First-principles data

When Mn₃Ni₉Ga₃Al [Pm3̄m, no. 221] is calculated with r²SCAN, the unit cell volume is 188.5 Å³, the number of atoms in the cell is 16 and the volume per atom is 11.78 Å³.
We ran PBE on In₂AsSb [P4̄m2, no. 115] and found that its unit-cell volume is 103.8 Å³ and its number of atoms in the cell is 4.
When Zn₂Sc₂Zr [I4/mmm, no. 139] is calculated with r²SCAN, the volume of the unit cell is 197.6 Å³ and the number of formula units Z is 2.
We ran PBEsol on SiO₂ [Cc, no. 9] and found that its volume of the conventional unit cell (24 atoms) is 372.2 Å³.
When WRu2Ag [Ama2] is calculated with r²SCAN+SOC, the cell volume V (16 atoms) is 235.3 Å³.
When MgZn₂O₃ [I4̄m2, no. 119] is calculated with PET-OMat-S (machine-learned potential), the unit cell volume (12 atoms) is 148.1 Å³.
We ran PET-OMat-S (machine-learned potential) on Zn₃NCl₃ [Pm3̄m, no. 221] and found that its cell volume is 117.1 Å³, its number of formula units Z is 1 and its volume per atom is 16.73 Å³.
When Ti4Sb7Se17 [P-1] is calculated with r²SCAN+D4, the volume of the unit cell (56 atoms) is 1488 Å³.
When LaBi₃O₄Br₄ [Amm2, no. 38] is calculated with r²SCAN+rVV10, the conventional cell volume is 505.0 Å³ and the number of atoms in the cell is 24.
When Lu₂Ge₂O₅ [P3̄m1, no. 164] is calculated with LDA, the unit-cell volume is 121.5 Å³, the number of formula units Z is 1 and the volume per atom is 13.50 Å³.
We ran LAK on K₂PbSnAs₂ [P3m1, no. 156] and found that its volume of the conventional unit cell is 203.5 Å³ and its number of formula units Z is 1.
When Ga₂InN₃ [Immm, no. 71] is calculated with PBEsol, the conventional cell volume (Z = 2) is 126.4 Å³.
We ran PET-OMAD-S (machine-learned potential) on CaZnAgGa [F4̄3m, no. 216] and found that its unit-cell volume is 299.4 Å³ and its number of formula units Z is 4.
When La₂Pd₄As₃Sb [P4̄m2, no. 115] is calculated with r²SCAN, the cell volume is 205.3 Å³ and the number of formula units Z is 1.
We ran r²SCAN+rVV10 on AgSbI4 [Cmcm] and found that its conventional cell volume (Z = 4) is 902.6 Å³ and its volume per atom is 37.61 Å³.
We ran r²SCAN on TaCoB₂ [Pnma, no. 62] and found that its unit cell volume (Z = 4) is 150.2 Å³ and its volume per atom is 9.390 Å³.
We ran r²SCAN on BaPd [Fm3̄m, no. 225] and found that its cell volume is 269.0 Å³ and its number of formula units Z is 4.
We ran MACE-MPA-0 (machine-learned potential) on LaYMo2O8 [I-4m2] and found that its unit cell volume is 382.2 Å³ and its number of formula units Z is 2.
We ran HISS on CoSnO₂ [P6₃/mmc, no. 194] and found that its unit-cell volume is 95.74 Å³, its number of formula units Z is 2 and its volume per atom is 11.97 Å³.
When HfZrNb₂Si₈ [Imm2, no. 44] is calculated with MACE-MPA-0 (machine-learned potential), the unit-cell volume is 377.5 Å³, the number of formula units Z is 2 and the volume per atom is 15.73 Å³.
We ran PBEsol on SiGe [P3m1, no. 156] and found that its unit cell volume is 128.0 Å³ and its number of formula units Z is 3.
We ran HSE06 on Hf₃V₃Ag₄ [Amm2, no. 38] and found that its conventional cell volume (20 atoms) is 350.3 Å³.
When zinc-blende HgSe [F4̄3m, no. 216] is calculated with r²SCAN+rVV10, the volume of the unit cell is 232.0 Å³ and the number of atoms in the cell is 8.
We ran PBEsol on Sc3Ru2Tl [P4/mmm] and found that its unit-cell volume is 107.9 Å³ and its number of formula units Z is 1.